DFT results

Y4N2Te2S [C2/m, #12] (at T = 600 K) was studied in r2SCAN, where its lattice heat conductivity equals 2.2 W m-1 K-1, its isotopically pure lattice thermal conductivity equals 2.2 W m-1 K-1, its κL at 100 nm grain size equals 1.8 W m-1 K-1, its phonon thermal diffusivity equals 1.3 mm²/s, its CV/V equals 1.65 MJ/(m³ K) and its heat-capacity-weighted anharmonic phonon linewidth as a percentage of frequency equals 3.0. CB electrons in LiSr2Si3 [Fddd, #70] was studied in r²SCAN + spin-orbit coupling (remark: The undoped crystal's own electrons and holes change the coefficient by 10 μV/K or more up to 10²⁰ per cm³ at 300 K, up to 10²⁰ at 600 K and up to 10²¹ at 900 K, and the second set's often at heavier doping and lower temperature too. Those values, of which some even have their sign reversed, hang on the gap, and on giving electrons and holes the same relaxation time. r2SCAN usually makes a gap too narrow. HSE06 gives these bands no gap), where its maximum PF/τ at room temperature with a Seebeck coefficient of at least 100 μV/K in magnitude equals 12 ×10¹⁰ W/(m K² s). Ti3Mn8In [Cm, #8] was studied in r2SCAN, where its Ti-3d N(EF) per eV per Ti atom equals 0.76, its Mn-3d N(EF) per eV per Mn atom equals 0.44, its In-5s N(EF) per eV per In atom equals 0.019 and its In-5p N(EF) per eV per In atom equals 0.19. Within PBEsol, InGa3Al2N6 [R3] is found to have an electron band mass of 0.20 m_0.